Simulation summary

rVV10 predicts that SnC (P3m1) has a unit cell volume of 104.8 Å³ and a number of formula units Z of 3.

TM predicts that Ruddlesden–Popper Sr4Ti3O10 has a unit cell volume (Z = 2) of 433.7 Å³ and a volume per atom of 12.76 Å³.

r²SCAN gives Ge1 Ti1 (Pnma) a unit cell volume of 127.5 Å³ and a number of atoms in the cell of 8.

GGA-PBEsol predicts that Pb3 S1 Se3 Sn1 (Cm) has a unit cell volume of 434.9 Å³ and a number of formula units Z of 2.

r²SCAN predicts that Ta3Nb4Ni6 (R-3m) has a unit cell volume (hexagonal axes) of 556.9 Å³ and a number of atoms in the cell of 39.

MACE-MPA-0 (machine-learned potential) predicts that LiAg4Cl5 (P-1) has a unit cell volume of 213.8 Å³ and a number of formula units Z of 1.

r²SCAN gives MgHg2SeTe2 (Cm) a unit cell volume of 392.1 Å³ and a number of atoms in the cell of 12.

r²SCAN gives CaMg2Pt2 (P4/mbm) a unit cell volume of 181.5 Å³ and a number of atoms in the cell of 10.